Sc3MgCu4 in P4/mmm | r2SCAN | unit cell volume 132.7 Å³ | number of atoms in the cell 8